First-principles data

- GdC (Fm$\bar{3}$m): PW91 maximum local spin moment 7.197 Bohr magnetons
- CuHgCl$_4$ (P$\bar{4}$m2): DFT-r2SCAN maximum local spin moment 0.566 Bohr magnetons
- CaLa2FeO6 (R-3), +0.5% uniaxial strain along [0001]: PBE+U maximum local spin moment 3.732 Bohr magnetons
- CaCoNiAs2 (I-4m2), (100) surface, 8.0 Å film: WC (remark: doubtful) maximum local spin moment 0.025 Bohr magnetons